Computed values

We ran PBEsol on BaReSbBi in I4/mmm and found that its cell volume (Z = 4) is 450.1 Å³ and its volume per atom is 28.13 Å³. We ran r²SCAN+U on Mg19Al2V6O28 in R3, no. 146 and found that its cell volume (hexagonal axes, 165 atoms) is 1576 Å³.